DFT results

| formula | space group | system | method | remark | result |
|---|---|---|---|---|---|
| Na3MnNp2Se6 | No. 12 | - | r2SCAN+rVV10 | - | magnetic polarization J 0.47 T |
| C4H12F6N2Si | C2/c | - | r2SCAN+rVV10 | - | DOS effective mass md* of the conduction band 1.2 m₀; 300 K effective density of conduction-band states NC 3.3e+19 per cm³; spacing of the two lowest CBs 0.66 eV; mdh* 39 m₀; effective valence band density of states (300 K) 6e+21 per cm³; ΔE(VB1–VB2) 0.00 eV |
| BaPdZn2Si | No. 107 | +4.5% shear strain between [110] and [001] | SCAN+rVV10 | - | density of states within about 0.2 eV of the Fermi energy 0.423 states/eV per atom; ΔE vs. the undeformed cell 4.241 meV per atom; shear stress σs 1.659 GPa |
| Ba2Ca2As2O | No. 139 | - | PBEsol | - | formation energy from the elements -1.8 eV per atom |
| VPt5 | Cmmm | - | r²SCAN | - | volume 15 Å³ per atom |
| Ta3WMo2(110) surface | No. 123 | 9.0 Å film | HISS | - | calculated energy gap 0.0 eV |
| NiGaTe2 | P3m1 | - | PET-MAD, harmonic, on a structure that the potential relaxed and DFT didn't | - | upper-to-lower edge frequency ratio of the lowest phonon band gap (machine-learning potential, 1 if no gap) 1.27; zero-point energy from a machine-learned potential 24.7 meV per atom |
| C6H5BKN3 | No. 2 | - | r2SCAN+rVV10 | - | dE_g/dP -139 meV/GPa; calculated hydrostatic deformation potential of the gap (dE_g/dlnV) 1.31 eV; calculated aV (lowest direct gap) 1.28 eV; modulus of hydrostatic compression 9.4 GPa |
| TcC3O3Cl | No. 217 | - | r2SCAN+rVV10 | - | Vzz(O) 0.75 ×10²¹ V/m²; EFG asymmetry (O) 0.71; magnitude of e²qQ/h at the O site 0.461 MHz; highest nuclear quadrupole resonance frequency of oxygen 0.128 MHz; Vzz(Cl) -5.28 ×10²¹ V/m²; EFG asymmetry (Cl) 0.00 |
| α-trisilicon tetranitride | No. 159 | As_N defect, site 6c at 0.0 0.69 0.04 | HSE06 | further charges may be stable | E(-2/-4) - E_VBM 5.74 eV; E_CBM - E(-2/-4) 0.40 eV |
| Sb3TeI4Cl3 | P3m1 | - | DD-r2SCANH with spin-orbit coupling | - | calculated energy gap 2.2 eV |
| LaYSn2 | No. 38 | - | HSE06 | - | density of states within about 0.2 eV of the Fermi energy 0.535 states/eV per atom; average Fermi velocity 4.746 10⁵ m/s |